* Sr6IrPd (C2/m): r2SCAN+rVV10 unscreened free-electron (Drude) plasma energy 2.36 eV, minimum Drude plasma frequency over polarization directions 2.08 eV, lowest plasmon energy ħω_pl 5.61 eV, −Re(ε)/Im(ε) at a wavelength of 633 nm 0.54, fraction of incident sunlight absorbed by an opaque specimen 45 %, T_lum (film thickness 10 nm) 49 %
* Sc2MgCSb (P4/mmm): r²SCAN unscreened free-electron (Drude) plasma energy 3.43 eV, minimum Drude plasma frequency over polarization directions 3.25 eV, lowest plasmon energy ħω_pl 13.04 eV, fraction of incident sunlight absorbed by an opaque specimen 58 %, T_lum (film thickness 10 nm) 36 %, width of the photon-energy range with hyperbolic dispersion 0.00 eV
* La2Pd4AgSb3 (P-4m2): r²SCAN unscreened free-electron (Drude) plasma energy 3.52 eV, minimum Drude plasma frequency over polarization directions 2.15 eV, lowest plasmon energy ħω_pl 12.04 eV, fraction of incident sunlight absorbed by an opaque specimen 49 %, T_lum (film thickness 10 nm) 32 %, width of the photon-energy range with hyperbolic dispersion 0.00 eV
* W4Mo3 (C2/m): r²SCAN unscreened free-electron (Drude) plasma energy 7.47 eV, minimum Drude plasma frequency over polarization directions 7.24 eV, lowest plasmon energy ħω_pl 10.70 eV, fraction of incident sunlight absorbed by an opaque specimen 36 %, T_lum (film thickness 10 nm) 16 %, width of the photon-energy range with hyperbolic dispersion 0.00 eV
* MnRhZnGa (F-43m): r²SCAN unscreened free-electron (Drude) plasma energy 5.98 eV, lowest plasmon energy ħω_pl 14.38 eV, fraction of incident sunlight absorbed by an opaque specimen 44 %, T_lum (film thickness 10 nm) 37 %, average interband dielectric loss factor ε″ over the 800–2500 nm band 12
* Y2Nb3Si4 (P21/c): r²SCAN unscreened free-electron (Drude) plasma energy 2.38 eV, minimum Drude plasma frequency over polarization directions 2.13 eV, lowest plasmon energy ħω_pl 17.70 eV, fraction of incident sunlight absorbed by an opaque specimen 48 %, T_lum (film thickness 10 nm) 26 %, width of the photon-energy range with hyperbolic dispersion 0.00 eV
* La2Rh3Bi2 (I213): r²SCAN unscreened free-electron (Drude) plasma energy 1.60 eV, lowest plasmon energy ħω_pl 11.69 eV, fraction of incident sunlight absorbed by an opaque specimen 50 %, T_lum (film thickness 10 nm) 32 %, average interband dielectric loss factor ε″ over the 800–2500 nm band 32
* WAlGe (P3212): r²SCAN unscreened free-electron (Drude) plasma energy 2.84 eV, minimum Drude plasma frequency over polarization directions 2.35 eV, lowest plasmon energy ħω_pl 20.64 eV, fraction of incident sunlight absorbed by an opaque specimen 55 %, T_lum (film thickness 10 nm) 26 %, width of the photon-energy range with hyperbolic dispersion 0.00 eV
* TaRuRhGe (I-4m2): r²SCAN unscreened free-electron (Drude) plasma energy 2.71 eV, minimum Drude plasma frequency over polarization directions 1.98 eV, lowest plasmon energy ħω_pl 22.63 eV, fraction of incident sunlight absorbed by an opaque specimen 46 %, T_lum (film thickness 10 nm) 16 %, width of the photon-energy range with hyperbolic dispersion 0.00 eV
* LaZn2AsN (Cmcm): r²SCAN unscreened free-electron (Drude) plasma energy 5.02 eV, minimum Drude plasma frequency over polarization directions 1.41 eV, lowest plasmon energy ħω_pl 13.64 eV, fraction of incident sunlight absorbed by an opaque specimen 50 %, width of the photon-energy range with hyperbolic dispersion 1.54 eV
* Mn3Rh4Sn (I4/mmm): r²SCAN unscreened free-electron (Drude) plasma energy 4.11 eV, minimum Drude plasma frequency over polarization directions 4.00 eV, fraction of incident sunlight absorbed by an opaque specimen 46 %, T_lum (film thickness 10 nm) 26 %, width of the photon-energy range with hyperbolic dispersion 0.00 eV, average interband dielectric loss factor ε″ over the 800–2500 nm band 26
* Ti2Rh3Pt3 (Pmmm): r²SCAN unscreened free-electron (Drude) plasma energy 4.92 eV, minimum Drude plasma frequency over polarization directions 4.54 eV, lowest plasmon energy ħω_pl 21.57 eV, fraction of incident sunlight absorbed by an opaque specimen 37 %, T_lum (film thickness 10 nm) 8 %, width of the photon-energy range with hyperbolic dispersion 0.00 eV
* Cs2BH4 (P21/m): r2SCAN+rVV10 unscreened free-electron (Drude) plasma energy 1.89 eV, minimum Drude plasma frequency over polarization directions 0.22 eV, lowest plasmon energy ħω_pl 1.65 eV, onset of interband transitions 6.75 eV, transparency window width above the plasmon energy 5.10 eV, −Re(ε)/Im(ε) at a wavelength of 633 nm 0.01
* MgNi5As3 (Cmcm): r²SCAN unscreened free-electron (Drude) plasma energy 2.53 eV, minimum Drude plasma frequency over polarization directions 2.35 eV, lowest plasmon energy ħω_pl 18.23 eV, −Re(ε)/Im(ε) at a wavelength of 633 nm 0.32, fraction of incident sunlight absorbed by an opaque specimen 42 %, T_lum (film thickness 10 nm) 32 %
* CaPdGe3 (P2/m): r²SCAN unscreened free-electron (Drude) plasma energy 4.30 eV, minimum Drude plasma frequency over polarization directions 2.49 eV, lowest plasmon energy ħω_pl 14.41 eV, fraction of incident sunlight absorbed by an opaque specimen 44 %, T_lum (film thickness 10 nm) 28 %, width of the photon-energy range with hyperbolic dispersion 0.00 eV
* ScPdPtCu (F-43m): r²SCAN unscreened free-electron (Drude) plasma energy 4.98 eV, lowest plasmon energy ħω_pl 11.95 eV, −Re(ε)/Im(ε) at a wavelength of 633 nm 0.35, fraction of incident sunlight absorbed by an opaque specimen 37 %, T_lum (film thickness 10 nm) 32 %, average interband dielectric loss factor ε″ over the 800–2500 nm band 40
* BaNiIrSi2 (I-4m2): r²SCAN unscreened free-electron (Drude) plasma energy 3.59 eV, minimum Drude plasma frequency over polarization directions 2.10 eV, lowest plasmon energy ħω_pl 12.00 eV, −Re(ε)/Im(ε) at a wavelength of 633 nm 0.31, fraction of incident sunlight absorbed by an opaque specimen 46 %, T_lum (film thickness 10 nm) 39 %
* Heusler ScPd2In: r²SCAN unscreened free-electron (Drude) plasma energy 5.90 eV, lowest plasmon energy ħω_pl 11.81 eV, −Re(ε)/Im(ε) at a wavelength of 633 nm 0.68, fraction of incident sunlight absorbed by an opaque specimen 39 %, T_lum (film thickness 10 nm) 53 %, average interband dielectric loss factor ε″ over the 800–2500 nm band 22
* La2NiGa8 (P4/mmm): r²SCAN unscreened free-electron (Drude) plasma energy 4.66 eV, minimum Drude plasma frequency over polarization directions 3.14 eV, lowest plasmon energy ħω_pl 13.83 eV, −Re(ε)/Im(ε) at a wavelength of 633 nm 0.34, fraction of incident sunlight absorbed by an opaque specimen 31 %, T_lum (film thickness 10 nm) 16 %
* BaCa2RhIn (P4/mmm): r²SCAN unscreened free-electron (Drude) plasma energy 3.12 eV, minimum Drude plasma frequency over polarization directions 2.77 eV, lowest plasmon energy ħω_pl 8.79 eV, fraction of incident sunlight absorbed by an opaque specimen 54 %, T_lum (film thickness 10 nm) 40 %, width of the photon-energy range with hyperbolic dispersion 0.00 eV
* PtAuAl2 (P4mm): r²SCAN unscreened free-electron (Drude) plasma energy 6.01 eV, minimum Drude plasma frequency over polarization directions 5.72 eV, lowest plasmon energy ħω_pl 18.96 eV, onset of interband transitions 0.39 eV, −Re(ε)/Im(ε) at a wavelength of 633 nm 0.06, fraction of incident sunlight absorbed by an opaque specimen 44 %
* NiAl6Si2 (P-62m): r²SCAN unscreened free-electron (Drude) plasma energy 5.77 eV, minimum Drude plasma frequency over polarization directions 4.86 eV, lowest plasmon energy ħω_pl 17.27 eV, fraction of incident sunlight absorbed by an opaque specimen 31 %, T_lum (film thickness 10 nm) 8 %, width of the photon-energy range with hyperbolic dispersion 0.00 eV
* Pd8Au2Se (Imm2): r²SCAN unscreened free-electron (Drude) plasma energy 3.08 eV, minimum Drude plasma frequency over polarization directions 2.54 eV, lowest plasmon energy ħω_pl 21.80 eV, −Re(ε)/Im(ε) at a wavelength of 633 nm 0.40, fraction of incident sunlight absorbed by an opaque specimen 36 %, T_lum (film thickness 10 nm) 26 %
* Ba4Si23 (Pm-3n): r²SCAN unscreened free-electron (Drude) plasma energy 1.75 eV, lowest plasmon energy ħω_pl 14.00 eV, fraction of incident sunlight absorbed by an opaque specimen 54 %, T_lum (film thickness 10 nm) 50 %, average interband dielectric loss factor ε″ over the 800–2500 nm band 25